{"compound": "YSc3In4", "space_group": "Pmma", "method": "r2SCAN", "E above hull [meV/atom]": 33, "cohesive energy [eV atom⁻¹]": 3.76, "DOS at E_F [per eV per atom]": 0.41, "γ_band [mJ/(mol K²)]": 7.68, "ρ [g/cc]": 6.08}
{"compound": "Co2 Si1 Ti1", "system": "(110)-cut slab, around 8 angstroms thick, outermost cobalt swapped out for iron", "method": "PBEsol+DMFT", "Sommerfeld coefficient γ [mJ/(mol K²)]": 11.524}
{"compound": "Cr1 Hf3 Se6", "space_group": "R-3", "method": "r2SCAN", "E above hull [meV/atom]": 43, "cohesive energy [eV atom⁻¹]": 5.13, "DOS at E_F [per eV per atom]": 0.29, "γ_band [mJ/(mol K²)]": 6.7, "ρ [g/cc]": 7.62, "SOC-corrected formation energy [eV atom⁻¹]": -1.353}
{"compound": "Ca2 Ga1 Ni7 P3", "space_group": "I-4m2", "method": "r2SCAN", "E above hull [meV/atom]": 4, "cohesive energy [eV atom⁻¹]": 4.54, "DOS at E_F [per eV per atom]": 0.47, "γ_band [mJ/(mol K²)]": 14.4, "ρ [g/cc]": 6.08}